| crystal | space group | system | method | remark | result |
|---|---|---|---|---|---|
| Ba₂Sr(AsO₄)₂ | R3̄m | hole-type charge carriers | HSE06+SOC | - | thermoelectric power (TEP) at 600 K with doping of 1e+18 per cubic centimetre 792 μV K⁻¹; thermoelectric power (TEP) at 600 K with doping of 1e+19 per cubic centimetre 594 μV K⁻¹; thermoelectric power (TEP) at 600 K with doping of 1e+20 per cubic centimetre 396 μV K⁻¹; thermoelectric power (TEP) at 600 K with doping of 1e+21 per cubic centimetre 203 μV K⁻¹ |
| Ag₇Zn₅Sn | Imm2 | - | r2SCAN meta-GGA | - | Ag-4d N(E_F) per eV per Ag atom 0.037; Zn-3d N(E_F) per eV per Zn atom 0.005; Sn-5s N(E_F) per eV per Sn atom 0.078; Sn-5p N(E_F) per eV per Sn atom 0.53 |
| Mg₃ZnSe₄ | R3̄m | - | PET-OMAD-S (machine-learned potential) | without LO-TO splitting | highest Γ-point phonon frequency 316 cm-1 |
| C₃H₄LiN₇O | P1̄ | - | r2SCAN+rVV10 | - | hole effective mass along the a axis 1.5 m_e |
| KEr₂CuSe₄ | Cmcm | - | r2SCAN meta-GGA | - | heat of formation -1.75 eV atom⁻¹ |
| SrGa₂O₄ | P2₁ | substitutional vanadium on the Ga site, on the 2a site, fractional coordinates 0.22, 0.67, 0.72 | r2SCAN with HSE06 band edges | further charges may be stable | unpaired electron count at charge +2 0.00; unpaired electron count at charge +1 1; unpaired electron count at charge 0 2 |
| Mn₄O₅(OH)₃ | P1 | - | r2SCAN+U | - | volume per atom 8.5 A^3/atom |
| CoGaGe | F4̄3m | - | r2SCAN meta-GGA | - | heat of formation -0.06 eV atom⁻¹ |
| VZr₂Se₅S | Cm | - | r2SCAN meta-GGA | doubtful: it includes the strain energy of another functional's geometry | ΔE_mix vs. P3̄1m VZr₂S₆ and P3̄1m VZr₂Se₆ -0.151 meV/atom |
| C₁₁H₁₄ClNO | P1̄ | - | r2SCAN+rVV10 | - | per-atom electron population of the occupied N(2p) states 3.8; mean energy of the filled nitrogen 2p states measured from the valence band edge -4.86 eV; per-atom electron population of the occupied Cl(3p) states 5.1; mean energy of the filled chlorine 3p states measured from the valence band edge -2.95 eV |
| Ba₂SnTe₄ | P2₁/c | - | r2SCAN+rVV10 shifted to the HSE06 gap | - | RI (long-wavelength limit) 2.88; ε_∞ 8.30; refractive index at 589 nm 3.22; Δn(λ → ∞) 0.362; Δn at 589 nm 0.504; energy at which direct absorption first reaches 1 per micrometre 1.44 eV |
| CsRbCd₂P₂ | P3̄m1 | substitutional C on the P site, 1/8 substitution | DFT (PBEsol) | - | substitution energy E_sub 4.47 eV |
| CaAlGeF | P4/nmm | - | r2SCAN meta-GGA | - | bulk elastic modulus 64 GPa |
| SrNi₄Sn₂ (1 0 1) | I4/mcm | thickness t = 5.5 Å | HSE06 hybrid DFT | - | calculated band gap E_g 0.00 eV |
| AlTi₄N₃ | P6₃/mmc | - | r2SCAN meta-GGA | - | high-energy cut-off of the phonon spectrum 78 meV |
| Ga₂LuAlS₆ | R3 | - | DFT-LDA | - | volume per atom 18.7 A^3/atom |
| Cs₄H₄TeS₃ | Cm | - | r2SCAN meta-GGA | - | lowest zone-center optical phonon frequency (negative if imaginary) 21.94 cm-1; average electronic part of the relative permittivity 3.451; polarization-averaged long-wavelength refractive index 1.858 |
| Sm₄Cd₃ | R3̄ | - | r2SCAN meta-GGA | - | bulk elastic modulus 51 GPa |
| LaYFe₂Si₂ | P4mm | - | r2SCAN meta-GGA | - | ω_p 1.80 eV; root-mean-square Fermi velocity 1.89 ×10⁵ m/s; ρ_0λ product 32.8 ×10⁻¹⁶ Ω m²; minimum plasma frequency 1.68 eV; maximum plasma energy ħω_p 2.01 eV; ρλ product along the best axis 26.9 ×10⁻¹⁶ Ω m² |
| HfZrNiP | P21/m | - | r2SCAN meta-GGA | metallic, and in good metals electrons carry most of the heat | B/G 1.70; longitudinal speed of sound 5.76 km s⁻¹; transverse elastic wave velocity v_t 3.31 km s⁻¹; mean sound velocity v_m 3.68 km s⁻¹; Debye temperature θ_D 431 K; minimum lattice contribution to the thermal conductivity 1.1 W/m·K |
| Cs₃Au₂I₇ | I4/mmm | - | r2SCAN+rVV10 | - | interband part of Im ε(ω) at a photon energy of 0.5 eV 4.5; interband part of Im ε(ω) at a photon energy of 0.75 eV 2.9; interband part of Im ε(ω) at a photon energy of 1 eV 3.4; interband part of Im ε(ω) at a photon energy of 1.25 eV 5.3; interband part of Im ε(ω) at a photon energy of 1.5 eV 5.7; interband part of Im ε(ω) at a photon energy of 2 eV 3.4 |
| Ag₂CdO₄ | I4₁/a | O-site vacancy | r2SCAN with HSE06 band edges | - | unpaired electron count at charge +2 0.00; unpaired electron count at charge +1 1; unpaired electron count at charge 0 0.00; unpaired electron count at charge -1 1 |
| SiGe2 | C2221 | - | r2SCAN+rVV10 | - | calculated band gap E_g 1.04 eV |
| Sc3RuRh2Al3 | P-62m | - | r2SCAN meta-GGA | - | principal EFG component V_zz at the Sc site 1.04 ×10²¹ V/m²; EFG asymmetry (Sc) 0.63; Sc NQCC (absolute value) 5.55 MHz; Sc NQR frequency ν_NQR (highest line) 1.14 MHz; principal EFG component V_zz at the Ru site 8.73 ×10²¹ V/m²; EFG asymmetry (Ru) 0.00 |
| MgSc₂Cd | Fm3̄m | - | TPSS | - | density of electronic states g(E) within roughly 0.2 eV on either side of the Fermi level 1.084 states/eV per atom; average Fermi velocity 2.377 10⁵ m/s |
| CsGdZnTeSe2 | Cmcm | - | HSE06 hybrid DFT | - | calculated smallest valence-to-conduction band separation at the same k-point 2.83 eV; calculated band-gap energy (incl. SOC) 2.47 eV |
| interface of gallium arsenide with AlAs₁₋ₓSbₓ (x = 0.1875) on AlP₀.₅₆₂₅Sb₀.₄₃₇₅(001) | - | - | HSE06+SOC | - | VBM of GaAs relative to AlAs₀.₈₁₂₅Sb₀.₁₈₇₅ 0.370 eV; calculated energy gap of GaAs 1.000 eV; calculated energy gap of AlAs₀.₈₁₂₅Sb₀.₁₈₇₅ 1.636 eV |
| TiCrMn | Amm2 | - | r2SCAN meta-GGA | - | volume per atom 13.7 A^3/atom |
| MgHgSe₂ | Cc | - | r2SCAN meta-GGA | - | volume per atom 27.8 A^3/atom |
| CaLaGa₃S₇ (3 3 1) | Cmm2 | - | r2SCAN+rVV10 | - | γ_surf 0.74 J/m² |
| 1T-SnS₂ | - | - | phonons at Γ and the response to a field (r2SCAN+rVV10) | - | ε_s (AMSET input) 13.1; effective polar-mode energy E_po 39 meV |
| Ba₅Ag₄Zn | P4/mmm | - | r2SCAN meta-GGA | - | mean Bader atomic volume of barium 30.4 Å^3; mean Bader atomic volume of silver 37.8 Å^3; mean Bader atomic volume of zinc 36.2 Å^3 |